DFT results

GaHf4Si in P4/mcc by r²SCAN => worst-axis ρ0λ 23.9 ×10⁻¹⁶ Ω m²
La2MgCaO5 in Immm by PBEsol => mh* (harmonic average over directions) 1.411 mₑ
GeSb2Te4 in R3m, Sb-site vacancy (V_Sb), lattice site 3a (0 0 0.24), growth environment most favourable for its incorporation by r2SCAN+rVV10 with HSE06 band edges (remark: Its formation energy is below zero at every Fermi level, so either the crystal takes up this defect in bulk, or a competing phase that would limit it isn't listed) => formation energy E_f of the defect with charge 0 for a Fermi level at the top of the valence band -0.71 eV, formation energy E_f of the defect with charge -1 for a Fermi level at the top of the valence band -0.71 eV, formation energy E_f of the defect with charge -2 for a Fermi level at the top of the valence band -0.71 eV, formation energy E_f of the defect with charge -3 for a Fermi level at the top of the valence band -0.70 eV
wurtzite SiC, at 300 kelvin by r²SCAN => κph 480 W m⁻¹ K⁻¹, lattice contribution to thermal conductivity in the isotopically pure limit 540 W m⁻¹ K⁻¹, lattice contribution to the thermal conductivity with 100 nm grains 100 W m⁻¹ K⁻¹, lattice thermal diffusivity (D_lat) 220 mm²/s, constant-volume heat capacity 2.15 MJ/(m³ K), specific-heat-weighted anharmonic phonon linewidth in percent of frequency 0.13; vs observed: SiC (4H, P63mc): thermal conductivity = 4.9 W/(cm K) (very high purity, lightly n-type)